Calculated properties

| Formula | Symmetry | Theory | Colour CIELAB (L*) | Colour CIELAB (a*) | Colour CIELAB (b*) | Colour CIELAB (C*) |
|---|---|---|---|---|---|---|
| Sc2Zn | Cmcm | DFT (r2SCAN) | 76 | 1 | -2 | 2 |